First-principles data

According to r2SCAN, trigonal ScHfAu₂N (P3m1, #156) has a cell volume (Z = 1) of 81.95 Å³. According to MACE-MPA-0 (machine-learned potential), tetragonal La₂Rh₄FeBi₃ (P4̄m2, #115) (remark: not the ground state) has a unit-cell volume of 223.8 Å³ and a number of formula units Z of 1. According to r2SCAN+rVV10, Zr2Nb5 (R-3m) has a volume of the unit cell (hexagonal axes) of 400.5 Å³ and a number of atoms in the cell of 21. At the r2SCAN+rVV10 level, Sc3In3Se4S2 (P-3m1) shows a unit cell volume of 289.0 Å³ and a number of formula units Z of 1. At the r2SCAN level, tetragonal ordered Ge₀.₅Si₀.₅O₂ (I4₁md, #109) shows a cell volume V (24 atoms) of 205.0 Å³. According to r2SCAN+U, orthorhombic YCoO₃ (Pnma, #62) has a unit cell volume of 205.0 Å³ and a number of formula units Z of 4. At the AM05 level, rhombohedral La₂NiGa (R3m, #160) shows a unit cell volume (hexagonal axes) of 277.8 Å³ and a number of formula units Z of 3. According to PET-OMat-S (machine-learned potential), cubic Fe₂NiSi (F4̄3m, #216) has a cell volume V of 178.9 Å³ and a number of formula units Z of 4. At the HSE06 level, TaNi2Al (Fm-3m) shows a unit cell volume of 208.9 Å³ and a number of formula units Z of 4. At the r2SCAN level, monoclinic YSc₃Al₄Si₄ (Cm, #8) shows a volume of the unit cell of 427.9 Å³ and a number of formula units Z of 2. According to r2SCAN, cubic LiBa₄B₃N₆ (Im3̄m, #229) has a cell volume V (28 atoms) of 484.9 Å³. At the r2SCAN+SOC level, trigonal La₂ZrN₃ (P3̄m1, #164) shows a unit cell volume (6 atoms) of 95.03 Å³. According to PBEsol, cubic Cu₃Si (Fm3̄m, #225) has a unit-cell volume (16 atoms) of 185.6 Å³. According to r2SCAN+rVV10, trigonal NaV₂F₆ (P3̄1m, #162) has a conventional cell volume of 112.7 Å³ and a number of formula units Z of 1. At the PET-OMAD-S (machine-learned potential) level, ScAg8Zn2 (C2/m) shows a volume of the unit cell of 360.3 Å³ and a number of atoms in the cell of 22. At the PET-OMat-S (machine-learned potential) level, YScN2 (Cm) shows a unit-cell volume (Z = 6) of 316.0 Å³. At the r2SCAN+U level, orthorhombic SrCuPt₂O₆ (Cmmm, #65) shows a unit cell volume of 241.6 Å³ and a number of atoms in the cell of 20. At the r2SCAN+rVV10 level, monoclinic RbTl₂TaCl₈ (P2/m, #10) shows a cell volume (Z = 1) of 372.5 Å³. At the PET-OMat-S (machine-learned potential) level, RuBi2FeO6 (R3) shows a volume of the conventional unit cell (hexagonal axes) of 396.8 Å³ and a number of formula units Z of 3. According to PBEsol, orthorhombic NiZn₂Cu₅ (Pmmm, #47) has a conventional cell volume (8 atoms) of 93.32 Å³ and a volume per atom of 11.66 Å³. At the r2SCAN+rVV10 level, orthorhombic Y₃ScTe₄ (Cmmm, #65) shows a unit cell volume (16 atoms) of 448.5 Å³. At the LAK level, monoclinic LaVO₄ (P2₁/c, #14) shows a volume of the conventional unit cell (24 atoms) of 343.2 Å³ and a volume per atom of 14.30 Å³. According to r2SCAN+U, CrF2 (Pbca) has a unit cell volume (12 atoms) of 148.1 Å³ and a volume per atom of 12.34 Å³. According to optPBE-vdW, orthorhombic ZrSe₅ (Cmcm, #63) has a cell volume of 663.0 Å³ and a number of atoms in the cell of 24. According to PET-OMAD-S (machine-learned potential), M'-type YTaO₄ has a cell volume (12 atoms) of 145.2 Å³ and a volume per atom of 12.10 Å³. According to PBEsol, tetragonal Ca₂RhAgN (P4/mmm, #123) has a conventional cell volume of 93.23 Å³ and a number of formula units Z of 1. At the PBE level, orthorhombic WIrO₄ (Cmmm, #65) shows a unit-cell volume (12 atoms) of 136.0 Å³. According to PBEsol, cubic Nb₄MnFe₃ (Im3̄m, #229) has a volume of the unit cell (16 atoms) of 222.5 Å³ and a volume per atom of 13.90 Å³. At the r2SCAN+U level, rhombohedral K₂ScCrO₄ (R3̄m, #166) shows a cell volume V (hexagonal axes) of 308.2 Å³ and a number of formula units Z of 3. At the HSE06+D3 level, orthorhombic CsKBaO₂ (P2₁2₁2₁, #19) shows a cell volume (20 atoms) of 488.4 Å³. According to r2SCAN+rVV10, Y6C3Te2 (C2/m) has a volume of the conventional unit cell (22 atoms) of 512.6 Å³. According to r2SCAN, In4AlAsSb4 (R3m) has a volume of the conventional unit cell (hexagonal axes) of 979.8 Å³, a number of formula units Z of 3 and a volume per atom of 32.66 Å³.